r2SCAN+rVV10 gives melt-quenched amorphous Ge–Se (49 at.% Ge and 51 at.% Se) (remark: a learned potential made the glass) a vibrational entropy at 300 K of 4.82 k_B per atom and a zero-point vibrational energy (ZPVE) of 26.3 meV/atom.
DFT (r2SCAN) predicts that YHf2F11 [Ibam] has a CV,m at 50 K of 59 J/(mol K), a CV,m at 100 K of 146 J/(mol K), a CV,m at 200 K of 249 J/(mol K), a CV,m at 298 K of 293 J/(mol K), a CV,m at 600 K of 333 J/(mol K) and a CV,m at 1000 K of 343 J/(mol K).
PET-MAD, harmonic, at constant volume, on a structure that the potential relaxed and DFT didn't predicts that BaAl2ZrO6 [P-1, No. 2] has a harmonic vibrational heat capacity at T = 298 K using a machine-learning force field (MLFF) of 182 J/(mol K).
DFT (r2SCAN) predicts that Ti6NbGa5 [Immm, No. 71] has a hull distance of 61 meV/atom, an E_coh per atom of 4.51 eV atom⁻¹, an electronic density of states at the Fermi level N(EF) of 0.66 per eV per atom, a γ_band of 18.7 mJ/(mol K²) and a ρ of 6.36 g cm⁻³.
DFT (r2SCAN) predicts that AgRuO4 [I-4, No. 82] has a hull distance of 99 meV/atom, an E_coh per atom of 4.00 eV atom⁻¹, an electronic density of states at the Fermi level N(EF) of 0.63 per eV per atom, a γ_band of 8.88 mJ/(mol K²) and a ρ of 4.64 g cm⁻³.
DFT (r2SCAN) predicts that La3AgAu2 [P4/mmm, No. 123] has a hull distance of 44 meV/atom, an E_coh per atom of 4.23 eV atom⁻¹, an electronic density of states at the Fermi level N(EF) of 0.76 per eV per atom, a γ_band of 10.74 mJ/(mol K²), a ρ of 9.36 g cm⁻³ and a formation energy per atom including spin-orbit coupling of -0.661 eV atom⁻¹.
PET-OMAD-S (machine-learned potential) gives Al3PAsSb [Cm] a minimum optical phonon frequency ω_min at the Γ point (imaginary modes negative) of 75.75 cm-1, an orientation-averaged linear thermal expansion coefficient αL(300 K) of 3.284 10⁻⁶/K, an average Grüneisen parameter at 300 K of 0.421, a constant-pressure heat capacity (Cp) at 300 K of 131.76 J/(mol K) and a standard entropy at 298.15 K of 168.30 J/(mol K).
DFT (r2SCAN) predicts that MnNi14Pt [Amm2, No. 38] has a hull distance of 53 meV/atom, an E_coh per atom of 4.67 eV atom⁻¹, an electronic density of states at the Fermi level N(EF) of 1.01 per eV per atom, a γ_band of 38.1 mJ/(mol K²), a ρ of 10.02 g cm⁻³ and a formation energy per atom including spin-orbit coupling of -0.042 eV atom⁻¹.